Computed values

r2SCAN gives cotunnite SrF2 an ion-clamped dielectric constant of 2.31, a frequency of the softest optical mode at the Brillouin-zone center of 60 cm-1, a frequency of the highest optical mode at the Γ point (LO–TO splitting included) of 426 cm-1 and a mean polar phonon frequency of 158 cm-1. Experimentally, SrF2 (fluorite, Fm-3m) has an electronic permittivity of 2.07 (80 K).
r2SCAN predicts that HgTe2O5 (P21) has an ion-clamped dielectric constant of 5.09.
r2SCAN gives Bi2PbCs2Te5 (R3m) an ion-clamped dielectric constant of 11.22.
r2SCAN gives SbBO3 (Pc) an ion-clamped dielectric constant of 3.34.
r2SCAN gives Cu3Ac3Sb4 (I-43d) an ion-clamped dielectric constant of 20.02, a frequency of the softest optical mode at the Brillouin-zone center of 56 cm-1 and a frequency of the highest optical mode at the Γ point (LO–TO splitting included) of 146 cm-1.
r2SCAN predicts that K2CsSb (Fm-3m) has an ion-clamped dielectric constant of 6.09.
r2SCAN predicts that PtSiS (P213) has an ion-clamped dielectric constant of 14.26, a frequency of the softest optical mode at the Brillouin-zone center of 121 cm-1, a frequency of the highest optical mode at the Γ point (LO–TO splitting included) of 456 cm-1 and a reciprocal effective permittivity for polarons (1/ε∞ − 1/ε0) of 0.0162.
r2SCAN gives Ga2Ba3N4 (Pnna) an ion-clamped dielectric constant of 6.36, a frequency of the softest optical mode at the Brillouin-zone center of 27 cm-1, a frequency of the highest optical mode at the Γ point (LO–TO splitting included) of 611 cm-1 and a mean polar phonon frequency of 54 cm-1.
r2SCAN gives CsNaPdP2 (Cmcm) an ion-clamped dielectric constant of 8.64.
r2SCAN predicts that HfTiF8 (Cmmm) has an ion-clamped dielectric constant of 2.64.
r2SCAN predicts that OsZrTe (F-43m) has an ion-clamped dielectric constant of 17.12, a frequency of the softest optical mode at the Brillouin-zone center of 160 cm-1 and a maximum vibrational wavenumber of 232 cm-1.
r2SCAN gives Al4Na3KSi4O16 (I-4) an ion-clamped dielectric constant of 2.29, a frequency of the softest optical mode at the Brillouin-zone center of 52 cm-1, a frequency of the highest optical mode at the Γ point (LO–TO splitting included) of 1100 cm-1 and a mean polar phonon frequency of 162 cm-1.
r2SCAN gives Al2InNaTe4 (I422) an ion-clamped dielectric constant of 9.27.
r2SCAN predicts that MgCN2 (R-3m) has an ion-clamped dielectric constant of 3.22.
r2SCAN predicts that HfKF5 (Cmcm) has an ion-clamped dielectric constant of 1.99, a frequency of the softest optical mode at the Brillouin-zone center of 33 cm-1 and a frequency of the highest optical mode at the Γ point (LO–TO splitting included) of 606 cm-1.
HSE06 predicts that K3NaMo2O8 (P-3m1) has an ion-clamped dielectric constant of 2.51, a frequency of the softest optical mode at the Brillouin-zone center of -16 cm-1 and a frequency of the highest optical mode at the Γ point (LO–TO splitting included) of 980 cm-1.